Computed values

Task: estimate the r²SCAN+rVV10 result for Cu2HgRuSe4 in P21.
Answer: volumetric mass density 7.93 g/cm3, energy relative to competing phases 58 meV/atom, cohesive energy of the solid 3.58 eV per atom and D(E$_F$) 0.04 per eV per atom

Task: estimate the r2SCAN meta-GGA result for V$_2$Ga$_2$C in P$\bar{3}$m1.
Answer: volumetric mass density 6.56 g/cm3, cohesive energy of the solid 4.87 eV per atom and D(E$_F$) 0.779 per eV per atom